Simulation summary

PuP4O12 (space group P-1) by r²SCAN → electron density of states mass 16 m_e, effective density of conduction states at 300 K 1.6e+21 per cm³, distance to the next conduction band of its spin 0.00 eV, distance to the conduction bottom of the other spin 0.93 eV, hole mass 10 m_e, hole density of states mass 5.7 m_e
LiBeSb (space group P6_3mc) by r²SCAN → electron density of states mass 1.4 m_e, effective density of conduction states at 300 K 4.2e+19 per cm³, distance to the next conduction band 0.62 eV, hole mass 0.24 m_e, hole density of states mass 0.35 m_e, effective density of valence states at 300 K 5.1e+18 per cm³
C9H10AgClN6O4 (space group P-1) by r²SCAN+rVV10 → electron density of states mass 6.7 m_e, effective density of conduction states at 300 K 4.3e+20 per cm³, distance to the next conduction band 0.09 eV, hole density of states mass 17 m_e, effective density of valence states at 300 K 1.8e+21 per cm³, distance to the next valence band 0.59 eV
BaCuCl3 (space group P21/c) by r²SCAN+rVV10 → electron density of states mass 0.75 m_e, effective density of conduction states at 300 K 1.6e+19 per cm³, distance to the next conduction band 0.29 eV, hole mass 13 m_e, hole density of states mass 11 m_e, effective density of valence states at 300 K 8.5e+20 per cm³
SmGdO2S (space group P3m1) by r²SCAN → electron density of states mass 1.3 m_e, effective density of conduction states at 300 K 3.6e+19 per cm³, distance to the next conduction band of its spin 0.31 eV, hole mass 1.3 m_e, hole density of states mass 2.9 m_e, effective density of valence states at 300 K 1.2e+20 per cm³
Tl2NiPd3Se6 (space group P-3m1) by r²SCAN → electron density of states mass 1.1 m_e, effective density of conduction states at 300 K 3e+19 per cm³, distance to the next conduction band 0.28 eV, hole mass 0.29 m_e, hole density of states mass 1.5 m_e, effective density of valence states at 300 K 4.5e+19 per cm³
NaSr2CeF8 (space group I-4m2) by r²SCAN+U → electron density of states mass 43 m_e, effective density of conduction states at 300 K 7e+21 per cm³, distance to the next conduction band of its spin 0.00 eV, distance to the conduction bottom of the other spin 0.84 eV, hole density of states mass 25 m_e, effective density of valence states at 300 K 3.1e+21 per cm³
ScNiAs (space group F-43m) by r²SCAN → electron density of states mass 3.8 m_e, effective density of conduction states at 300 K 1.9e+20 per cm³, distance to the next conduction band 1.59 eV, hole mass 0.38 m_e, hole density of states mass 1.2 m_e, effective density of valence states at 300 K 3.1e+19 per cm³
K4P2Se6·4H2O (space group Cmce) by r²SCAN → electron density of states mass 1.1 m_e, effective density of conduction states at 300 K 2.8e+19 per cm³, distance to the next conduction band 0.26 eV, hole mass 3.6 m_e, hole density of states mass 3.8 m_e, effective density of valence states at 300 K 1.9e+20 per cm³
wurtzite CdO by r²SCAN → electron density of states mass 0.066 m_e, effective density of conduction states at 300 K 4.2e+17 per cm³, distance to the next conduction band 4.25 eV, hole mass 1.6 m_e, hole density of states mass 2.6 m_e, effective density of valence states at 300 K 1e+20 per cm³
Hg7P6Br4 (space group P2_1/c) by r²SCAN → electron density of states mass 0.81 m_e, effective density of conduction states at 300 K 1.8e+19 per cm³, distance to the next conduction band 0.16 eV, hole mass 0.67 m_e, hole density of states mass 0.64 m_e, effective density of valence states at 300 K 1.3e+19 per cm³
Na5InS4 (space group P21/m) by r²SCAN → electron density of states mass 0.32 m_e, effective density of conduction states at 300 K 4.4e+18 per cm³, distance to the next conduction band 1.09 eV, hole mass 1.1 m_e, hole density of states mass 1.4 m_e, effective density of valence states at 300 K 4.4e+19 per cm³
CuRe2(NH3)4O8 (space group P-1) by r²SCAN+rVV10 → electron density of states mass 5.7 m_e, effective density of conduction states at 300 K 3.4e+20 per cm³, distance to the next conduction band of its spin 0.57 eV, distance to the conduction bottom of the other spin 0.66 eV, hole mass 8.2 m_e, hole density of states mass 11 m_e
TlMn(SeO4)2 (space group C2/m) by r²SCAN → electron density of states mass 7.6 m_e, effective density of conduction states at 300 K 5.2e+20 per cm³, distance to the next conduction band of its spin 1.76 eV, hole mass 10 m_e, hole density of states mass 13 m_e, effective density of valence states at 300 K 1.1e+21 per cm³
C5H9N2NaO6 (space group P-1) by r²SCAN+rVV10 → electron density of states mass 6.6 m_e, effective density of conduction states at 300 K 4.2e+20 per cm³, distance to the next conduction band 0.14 eV, hole mass 7.2 m_e, hole density of states mass 10 m_e, effective density of valence states at 300 K 7.9e+20 per cm³
Gd3SbO7 (space group Cmcm) by r²SCAN → electron density of states mass 0.59 m_e, effective density of conduction states at 300 K 1.1e+19 per cm³, distance to the next conduction band of its spin 0.65 eV, hole mass 1.8 m_e, hole density of states mass 2.2 m_e, effective density of valence states at 300 K 8.4e+19 per cm³